Within r²SCAN+D4, Si2Se3S [P21] is found to have a unit cell volume of 309.5 Å³, a number of formula units Z of 2 and a volume per atom of 25.80 Å³.
monoclinic Cu2GeS3 [Cc] was studied in PET-OMat-S (machine-learned potential), where its cell volume V equals 450.6 Å³ and its number of formula units Z equals 4.
Within MACE-MPA-0 (machine-learned potential), CuZr [Pm-3m] is found to have a volume of the unit cell of 35.01 Å³ and a number of formula units Z of 1.
Within r²SCAN+rVV10, LiHgCl3 [I-4m2] is found to have a unit cell volume (Z = 2) of 237.7 Å³.